Within SevenNet-l3i5+D3(BJ) (machine-learned potential), orthorhombic BaCa$_{2}$Ge$_{2}$Sr in Pmn2$_{1}$, orthorhombic (constrained to the BaSrCa$_{2}$Sn$_{2}$ lattice) is found to have a lowest optical phonon frequency at Γ (imaginary shown as negative) of 30.54 1/cm.

Within DFT (r2SCAN), rhombohedral BaCuIrZn in R3m, rhombohedral is found to have a lowest optical phonon frequency at Γ (imaginary shown as negative) of 44.21 1/cm.

Within MACE-MPA-0 (machine-learned potential), rhombohedral AlIn$_{2}$N$_{5}$Sc$_{2}$ in R3m, rhombohedral is found to have a lowest optical phonon frequency at Γ (imaginary shown as negative) of 74.05 1/cm.

orthorhombic CdSb$_{2}$Sr$_{2}$ in Cmc2$_{1}$, orthorhombic (-0.5% [001] uniaxial strain) was studied in DFT (PBEsol), where its lowest optical phonon frequency at Γ (imaginary shown as negative) equals 51.00 1/cm.

Within vdW-DF2, tetragonal CdO$_{2}$Zn in P4/mmm, tetragonal (+1.2% [001] uniaxial strain) is found to have a lowest optical phonon frequency at Γ (imaginary shown as negative) of -140.2 1/cm.

Within HSE06+D3(BJ), LaIBr2 in Cmc21 is found to have a lowest optical phonon frequency at Γ (imaginary shown as negative) of 51.18 1/cm.

Within MACE-MPA-0 (machine-learned potential), tetragonal Ag$_{2}$NiSi in I4/mmm, tetragonal is found to have a lowest optical phonon frequency at Γ (imaginary shown as negative) of -97.15 1/cm.

Within MACE-MPA-0 (machine-learned potential), CaCu2Se2 in P-3m1 is found to have a lowest optical phonon frequency at Γ (imaginary shown as negative) of 44.85 1/cm.